{"formula": "YPdPtIn", "sg": "P6_3mc, No. 186", "xc": "DFT (r2SCAN)", "remark": "metallic, and in good metals electrons carry most of the heat", "ratio of bulk modulus to shear modulus": 3.22, "compressional wave velocity [km s⁻¹]": 4.07, "speed of sound (transverse waves) [km s⁻¹]": 1.91, "average acoustic velocity [km s⁻¹]": 2.15, "T_Debye [K]": 235, "κ_L,min [W/m·K]": 0.59}
{"formula": "MgPd4Au4", "sg": "I4/mmm, No. 139", "xc": "DFT (r2SCAN)", "E_f [eV per atom]": -0.30}
{"formula": "C10H10LiNO3", "sg": "C2, No. 5", "xc": "r²SCAN+rVV10", "hole effective mass along [010] [m₀]": 4.8, "hole mass 6° off [101] [m₀]": 10, "hole mass 3° off [10−1] [m₀]": 25}
{"formula": "C10H10N4O3", "sg": "C2, No. 5", "xc": "r²SCAN+rVV10", "H–O nearest-neighbor distance [Å]": 0.98, "H–N nearest-neighbor distance [Å]": 1.03, "C–H nearest-neighbor distance [Å]": 1.08, "C–O nearest-neighbor distance [Å]": 1.24, "C–N nearest-neighbor distance [Å]": 1.29, "nearest-neighbour spacing d(N–N) [Å]": 1.36}
{"formula": "MgZn2(AsO4)2", "sg": "P2_1/c, No. 14", "case": "substitutional F impurity at the O site, site 4e, (x, y, z) = (0.28, 0.64, 0.46), μ limit with the lowest defect E_form", "xc": "r²SCAN with HSE06 band edges", "formation energy at the VBM for charge state +1 [eV]": -1.60, "formation energy at the VBM for charge state 0 [eV]": 2.14, "formation energy at the VBM for charge state -1 [eV]": 5.38}
{"formula": "Y3Co2Ag", "sg": "P4/mmm, No. 123", "xc": "DFT (r2SCAN)", "density of states at the Fermi energy [per eV per atom]": 0.48}
{"formula": "Sr2AsH", "sg": "P2_1/c, No. 14", "xc": "r²SCAN+rVV10", "size of the H NMR quadrupolar coupling C_Q [MHz]": 0.0067, "highest pure quadrupole resonance frequency of hydrogen [MHz]": 0.0065}
{"formula": "GaAl2P2Sb", "sg": "I-4m2, No. 119", "case": "-2.4% uniaxial strain parallel to [001]", "xc": "hybrid DFT (HSE06)", "computed band-gap energy [eV]": 1.62}
{"formula": "BeSiAs2", "sg": "P-42c, No. 112", "case": "temperature: 300", "xc": "DFT (r2SCAN)", "lattice thermal conductivity κ_L in the c direction at 300 K from the phonon BTE with the r2SCAN functional [W/m·K]": 110.52}
{"formula": "Y6SbP2Se3", "sg": "P-1, No. 2", "case": "substitutional Br impurity at the P site, site fraction 1/6", "xc": "DFT (r2SCAN)", "substitution energy [eV]": 1.55}
{"formula": "BiSbSeTe2", "sg": "Cm, No. 8", "case": "sheet, 2-layer", "xc": "rVV10", "cleavage energy [J/m^2]": 0.42}
{"formula": "InGa4Bi", "sg": "P6/mmm", "xc": "DFT (r2SCAN)", "density of states at the Fermi energy [per eV per atom]": 0.41}
{"formula": "P63/mmc Ta2AlC(0001) on Fm-3m YP(100)", "xc": "r²SCAN+rVV10", "work of separation W_sep [J/m^2]": 2.84, "shortest film–substrate distance [Å]": 2.55, "work function difference (film minus the substrate) [eV]": 1.14}
{"formula": "Ba3Er2P4S16", "sg": "Pbcn", "xc": "revPBE+D3", "remark": "4f levels left out", "computed band-gap energy [eV]": 2.32}
{"formula": "Zr3Te", "sg": "P4/mmm, No. 123", "xc": "DFT (r2SCAN)", "Drude plasma energy ħΩ_p [eV]": 3.87, "rms band velocity at the Fermi level [×10⁵ m/s]": 4.30, "ρ_0 × λ [×10⁻¹⁶ Ω m²]": 14.9, "smallest principal plasma frequency [eV]": 3.43, "highest plasma frequency ω_p in any direction [eV]": 4.62, "ρ_0λ along the best axis [×10⁻¹⁶ Ω m²]": 11.6}
{"formula": "NaF3", "sg": "R-3m, No. 166", "xc": "DFT (r2SCAN)", "magnetization M [μB/atom]": 0.00}
{"formula": "Ca2BiScO6", "sg": "P2_1/c, No. 14", "xc": "DFT (r2SCAN)", "avg. on-site spring constant k of Ca [N/m]": 120, "avg. on-site spring constant k of Bi [N/m]": 497, "avg. on-site spring constant k of Sc [N/m]": 238, "avg. on-site spring constant k of O [N/m]": 166}
{"formula": "C12H11Br4NO2", "sg": "P21", "xc": "r²SCAN+rVV10", "main component V_zz of the EFG tensor at N [×10²¹ V/m²]": -7.98, "η of the EFG at N": 0.15, "size of the N NMR quadrupolar coupling C_Q [MHz]": 3.94, "highest pure quadrupole resonance frequency of nitrogen [MHz]": 3.10}
{"formula": "BaMg5Si3", "sg": "Cmcm, No. 63", "xc": "DFT (r2SCAN)", "one-dimensional r.m.s. amplitude of vibration of barium atoms at 298 K [Å]": 0.124, "one-dimensional r.m.s. amplitude of vibration of magnesium atoms at 298 K [Å]": 0.114, "one-dimensional r.m.s. amplitude of vibration of silicon atoms at 298 K [Å]": 0.101}
{"formula": "half-Heusler YNiBi", "xc": "DFT (r2SCAN)", "remark": "signs depend on the cell's orientation", "41 component of the linear electro-optic tensor r [pm/V]": 7.36}
{"formula": "Fe5GaGe2", "sg": "I4/mmm", "xc": "DFT (r2SCAN)", "K_0 [GPa]": 134}
{"formula": "KNa(O2)2", "sg": "P2/c", "xc": "DFT (r2SCAN)", "V/N [Å³ per atom]": 15.5}
{"formula": "CoGa4Al", "sg": "I4/mcm, No. 140", "xc": "DFT (r2SCAN)", "rigidity modulus [GPa]": 42, "E [GPa]": 110}
{"formula": "BaCo2(PO4)2·H2O", "sg": "C2, No. 5", "xc": "r²SCAN+U shifted to the HSE06 gap", "photon energy at which the direct absorption coefficient reaches 1 μm⁻¹ [eV]": 5.00, "computed offset of the absorption onset above the band gap [eV]": 0.01, "photon energy at which the direct absorption coefficient reaches 10 μm⁻¹ [eV]": 5.76, "589 nm absorption coefficient due to k-conserving transitions [per μm]": 0.00, "theoretical maximum power conversion efficiency of a 0.5 μm thick solar cell from direct absorption [%]": 0.0}